According to DFT (PBEsol), MgHg5Se4Te2 (P3m1) (-1% biaxial strain in the (0001) plane) has a softest optical mode frequency at q = 0 (negative if unstable) of 14.27 1/cm. At the DFT (PBEsol) level, KBaHgBi (F-43m) shows a calculated Eg^dir of 0.967 eV. According to hybrid DFT (HSE06), Sr on La's site next to interstitial H in hexagonal La2O3 (P-3m1) (remark: the host may rearrange around Sr_La–H_i(+1)) has a total magnetisation (charge state +1) of 1 μ_B. At the r²SCAN+rVV10 level, P4/nmm ZrSiSe(001) on C2221 Y3TaO7(010) (remark: this method failed a lab check: work of separation) shows a separation work of 1.01 J/m². According to DFT (r2SCAN), TiNbZn2 (P4/mmm) has a wavelength of the dip in reflectivity of 650 nm and a reflectivity at the bottom of the spectral dip of 49 %. At the DFT (r2SCAN) level, BaMg5Ge2 (Immm) shows a Ba 5d projected DOS at the Fermi level (states/eV per Ba atom) of 0.43, a Ge 4s projected DOS at the Fermi level (states/eV per Ge atom) of 0.026 and a Ge 4p projected DOS at the Fermi level (states/eV per Ge atom) of 0.25. According to r²SCAN with spin–orbit coupling, K2PbHgF8 (P2/m) has a spin splitting of the valence band of 0.00 meV, a valence-band spin-splitting coefficient α of 0.00 eV Å, a spin-orbit-induced spin splitting in the conduction band of 0.00 meV and a spin-splitting strength α in the conduction band of 0.00 eV Å. According to DFT (r2SCAN), LaNi2Ga2 (I4/mmm) has a mean atomic volume of 18 Å³ per atom.